Li6TaTe4I3 (space group R3, rhombohedral), temperature: 300 by HSE06 → lattice thermal cond. κ_latt ∥ c (T = 300 K, HSE06, Boltzmann eq.) 1.21 W/(m K)